Computed values

## Cr4CuMnS8 (F-43m), evaluated at temperature T = 300 K
DFT-r2SCAN results
phonon frequency at which cumulative κ_lat reaches 50% of the total: 51 cm^-1
phonon frequency at which cumulative κ_lat reaches 90% of the total: 118 cm^-1